Calculated properties

ScCuAl [Cmcm] | GGA-PBE | unit cell volume 395.5 Å³ | number of atoms in the cell 24